Computed values

| crystal | symmetry | functional | elastic constant (C11) [GPa] | elastic constant (C12) [GPa] | elastic constant (C13) [GPa] | elastic constant (C33) [GPa] | elastic constant (C44) [GPa] | elastic constant (C66) [GPa] |
|---|---|---|---|---|---|---|---|---|
| barium calcium bismuth oxide Ba2Ca2Bi2O | I4/mmm, No. 139 | r2SCAN+rVV10 | 80.5 | 33.7 | 19.8 | 74.6 | 19.9 | 54.1 |